Computed values

TiPrNaO4 (#129), neutral sodium monovacancy, at the Na-rich extreme
functional: r2SCAN
formation enthalpy: 4.20 eV

Mo2Se3Te (#156)
functional: LAK
remark: doubtful: it includes the strain energy of another functional's geometry
formation enthalpy: -0.52 eV/atom

CoSeO3·H2O (#14)
functional: r2SCAN+U+rVV10
bulk modulus divided by modulus of rigidity: 1.61
longitudinal elastic wave velocity (vl): 4.00 km s⁻¹
shear-wave speed cs: 2.33 km s⁻¹
average sound velocity: 2.59 km s⁻¹
θD: 349 K
κ_min: 0.99 W/m-K

Bi3Sn2Au4 (#12)
functional: r2SCAN+rVV10
N(EF): 0.44 per eV per atom

UVO5 (Pbcm), at 600 K
functional: r2SCAN+U
κph: 3.4 W/m-K
isotopically pure κph: 3.4 W/m-K
lattice contribution to the thermal conductivity with 100 nm grains: 3.0 W/m-K
lattice thermal diffusivity αL: 1.2 mm²/s
constant-volume heat capacity: 2.90 MJ/(m³ K)
heat-capacity-weighted anharmonic linewidth-to-frequency ratio in percent: 5.9

WHfO4 (#12)
functional: PBEsol
formation enthalpy: -2.61 eV/atom

BiAg2Y5 (#140)
functional: r2SCAN
N(EF) including spin-orbit coupling: 0.91 per eV per atom

glassy C55H45 (ρ = 2.090 g/cm³)
functional: r2SCAN+rVV10
remark: a learned potential made the glass; the glass is under strong stress; this method failed its lab check; its conductivities tend to be low
AF thermal conductivity at 300 K: 1.28 W/m-K
thermal diffusivity at 300 K: 0.651 mm²/s

Fe4CuSr10O20 (#87)
functional: r2SCAN+U
PDOS(EF) of strontium 4d orbitals per eV per atom of Sr: 0.005
PDOS(EF) of copper 3d orbitals per eV per atom of Cu: 0.18
PDOS(EF) of iron 3d orbitals per eV per atom of Fe: 0.11
PDOS(EF) of oxygen 2p orbitals per eV per atom of O: 0.073

InRb6P3S14 (#15), substitutional nitrogen on the sulfur site, 8f position, fractional coordinates 0.13, 0.39, 0.24, synthesis conditions most favouring the defect
functional: r2SCAN+rVV10 with HSE06 band edges
defect formation energy at the valence band maximum (q = +1): 1.69 eV
defect formation energy at the valence band maximum (q = 0): 2.06 eV
defect formation energy at the valence band maximum (q = -1): 3.59 eV

Ni2GeO4 (nickel germanate) (#227)
functional: r2SCAN
magnetization M: 0.00 Bohr magnetons per atom

Zn2Ag3Ca (#194)
functional: r2SCAN
daylight transmittance of a 10 nm film: 36 %
width of the energy range where the principal components of Re ε differ in sign: 0.00 eV
mean interband ε″ (800–2500 nm): 29

chalcopyrite BeGeAs2
functional: HSE06 with spin–orbit coupling
intrinsic conductivity normalised by the relaxation time τ at 600 K: 4.2e-05 ×10¹⁸ per Ω m s
intrinsic conductivity normalised by the relaxation time τ at 900 K: 0.0041 ×10¹⁸ per Ω m s

Ag3BaSb2(110) (#12), 13.2 Å thick
functional: mBEEF
remark: doubtful: it includes the strain energy of another functional's geometry
surface formation energy: 0.50 J/m^2

MnNaCs2H6(11-20) (#164), 6.2 Å thick
functional: HSE06
largest local spin magnetic moment μ_spin: 1.766 μ_B

SnAgSeF (#129), hole carriers
functional: HSE06 with spin–orbit coupling
thermoelectric power (TEP) at 900 K with doping of 1e+18 per cubic centimetre: 733 μV/K
thermoelectric power (TEP) at 900 K with doping of 1e+19 per cubic centimetre: 535 μV/K
thermoelectric power (TEP) at 900 K with doping of 1e+20 per cubic centimetre: 337 μV/K
thermoelectric power (TEP) at 900 K with doping of 1e+21 per cubic centimetre: 139 μV/K

PdScP (#62), neutral palladium-on-phosphorus antisite, relative to the pure elements, supercell of 24 atoms
functional: PBEsol
formation enthalpy: 2.63 eV

Zn4PdRh2 (#139)
functional: r2SCAN
L* value: 80
CIE 1976 a* coordinate: -1
b* value: 4
chroma in the CIE L*a*b* colour space: 4

FeSr2TeO6 (#2)
functional: r2SCAN+U
pressure coefficient of the band gap dE_g/dP: 8.3 meV/GPa
theoretical hydrostatic deformation potential of the gap (dE_g/dlnV): -1.12 eV
log-log slope of magnetic moment versus volume: 0.05
bulk modulus of elasticity: 134 GPa

Tl4SrBaS4 (#10)
functional: HSE06
theoretical lowest direct bandgap: 2.093 eV
hole effective mass (harmonic mean over directions): 0.348 m₀

SnZn2F6 (#162), hole carriers
functional: HSE06 with spin–orbit coupling
maximum S²σ/τ at 300 K: 8.4 ×10¹⁰ W/(m K² s)
maximum S²σ/τ at 600 K: 23 ×10¹⁰ W/(m K² s)
maximum S²σ/τ at 900 K: 38 ×10¹⁰ W/(m K² s)

ZnNbTi2 (#123)
functional: r2SCAN
interband part of Im ε(ω) at a photon energy of 3 eV: 14
interband part of Im ε(ω) at a photon energy of 5 eV: 9.5

monolayer PdSe2 on NiSi2(111)
functional: r2SCAN+rVV10
remark: the sheet didn't stay whole
rigid work of separation: 1.594 J/m^2
equilibrium interlayer distance deq: 2.166 Å
work function Φ of the contact: 4.666 eV
shift of the vacuum level caused by the 2D overlayer: 0.453 eV

Sr4Cu2O7 (P21/c), at 300 K
functional: r2SCAN
κ_lat (a axis): 4.5 W/m-K
b-axis lattice thermal conductivity: 3.5 W/m-K
lattice part of the thermal conductivity along c: 3.8 W/m-K